Calculated properties

Crystal, Symmetry, Method, Result
Nb2NiIr, P4/mmm, r2SCAN meta-GGA, interband ε2 (3 eV) 20; interband ε2 (5 eV) 12
Ti4RhPd3, P4/mmm, r2SCAN meta-GGA, interband ε2 (0.5 eV) 106; interband ε2 (0.75 eV) 50; interband ε2 (1 eV) 36; interband ε2 (1.25 eV) 31; interband ε2 (1.5 eV) 24; interband ε2 (2 eV) 16
Y2Ni3PdP4, P-4m2, r2SCAN meta-GGA, interband ε2 (0.5 eV) 44; interband ε2 (0.75 eV) 30; interband ε2 (1 eV) 40; interband ε2 (1.25 eV) 26; interband ε2 (1.5 eV) 17; interband ε2 (2 eV) 17
La4Rh3, R-3m, r2SCAN meta-GGA, interband ε2 (3 eV) 16; interband ε2 (5 eV) 8.6
Hf2Zr, Cmcm, r2SCAN meta-GGA, interband ε2 (3 eV) 18; interband ε2 (5 eV) 6.8
Mg2HfZn6, Immm, r2SCAN meta-GGA, interband ε2 (0.5 eV) 77; interband ε2 (0.75 eV) 68; interband ε2 (1 eV) 59; interband ε2 (1.25 eV) 45; interband ε2 (1.5 eV) 32; interband ε2 (2 eV) 22
Nb2Ni12P7, P-6, r2SCAN meta-GGA, interband ε2 (3 eV) 15; interband ε2 (5 eV) 7.5
Ag2Au2Zn5, C2/m, r2SCAN meta-GGA, interband ε2 (0.5 eV) 123; interband ε2 (0.75 eV) 59; interband ε2 (1 eV) 38; interband ε2 (1.25 eV) 30; interband ε2 (1.5 eV) 25; interband ε2 (2 eV) 15